Calculated properties

Within HSE06, CuPt (space group P4/mmm) is found to have a unit-cell volume of 27.28 Å³, a number of formula units Z of 1 and a volume per atom of 13.64 Å³.

Ag3VF8 (space group Cmcm) was studied in PBE+U, where its unit-cell volume (Z = 4) equals 767.0 Å³.

Within r2SCAN+SOC, Li₇SbO₆ (space group R3, rhombohedral) is found to have a unit-cell volume (hexagonal axes, 42 atoms) of 385.1 Å³.

intermetallic CaLaZnCu (space group P3m1, trigonal) was studied in r2SCAN+SOC, where its unit-cell volume equals 104.9 Å³, its number of atoms in the cell equals 4 and its volume per atom equals 26.22 Å³.

Within GGA-PBE, NiMo (space group Pm-3m) is found to have a unit-cell volume of 26.75 Å³ and a number of atoms in the cell of 2.

Within r2SCAN+rVV10, NaNi₂GeO₆ (space group C2/m, monoclinic) is found to have a unit-cell volume of 229.6 Å³, a number of atoms in the cell of 20 and a volume per atom of 11.48 Å³.

Ag₄Mn₃V₅S₁₆ (silver manganese vanadium sulfide) (space group P1, triclinic) was studied in r2SCAN+rVV10, where its unit-cell volume (28 atoms) equals 518.0 Å³.

Ti₂Se₃ (titanium selenide) (space group C2/m, monoclinic) was studied in r²SCAN, where its unit-cell volume equals 412.6 Å³, its number of formula units Z equals 4 and its volume per atom equals 20.63 Å³.